{"formula": "low-temperature phase manganese bismuth", "xc": "r²SCAN", "net magnetic moment μ [μB per atom]": 1.98, "experimental value": "saturation moment per atom = 1.98 μB (low-temperature phase)"}
{"formula": "F4NaTi", "sg": "Pbcn", "xc": "r²SCAN+U", "net magnetic moment μ [μB per atom]": 0.00}
{"formula": "CeCl4Rb", "sg": "Pnma", "xc": "r²SCAN+U", "net magnetic moment μ [μB per atom]": 0.17}
{"formula": "Ti5Ag", "sg": "Cmmm", "xc": "r²SCAN", "net magnetic moment μ [μB per atom]": 0.00}
{"formula": "tricalcium aluminate", "sg": "I4/mmm", "xc": "r²SCANh", "net magnetic moment μ [μB per atom]": 0.00}
{"formula": "MnPt3Co2", "sg": "Pmm2", "xc": "r²SCAN", "net magnetic moment μ [μB per atom]": 1.51}
{"formula": "K2TlCeS4", "sg": "P2/m", "xc": "r²SCAN+rVV10", "net magnetic moment μ [μB per atom]": 0.09}
{"formula": "BaGeHfO5", "sg": "C2/c", "xc": "r²SCAN", "net magnetic moment μ [μB per atom]": 0.00}
{"formula": "Ba2CrO5SV", "sg": "I4mm", "xc": "LAK", "remark": "not the ground state", "net magnetic moment μ [μB per atom]": 0.30}
{"formula": "MnNa2S4Ti", "sg": "P2/m", "xc": "r²SCAN", "net magnetic moment μ [μB per atom]": 0.62}
{"formula": "orthorhombic Ruddlesden–Popper La4310", "sg": "Cmce", "xc": "r²SCAN", "net magnetic moment μ [μB per atom]": 0.24}
{"formula": "In3Se4Ta", "sg": "I-43m", "xc": "r²SCAN+rVV10", "net magnetic moment μ [μB per atom]": 0.00}
{"formula": "Ca2Sb2O7", "sg": "Fd-3m", "xc": "r²SCAN", "net magnetic moment μ [μB per atom]": 0.00}
{"formula": "O4PdPr2", "sg": "Cmce", "xc": "r²SCAN", "remark": "4f moments left out", "net magnetic moment μ [μB per atom]": 0.00}
{"formula": "I8NpZn2", "sg": "C2/m", "xc": "r²SCAN+rVV10", "net magnetic moment μ [μB per atom]": 0.00}
{"formula": "KO8RuS2", "sg": "C2/m", "xc": "r²SCAN", "net magnetic moment μ [μB per atom]": 0.00}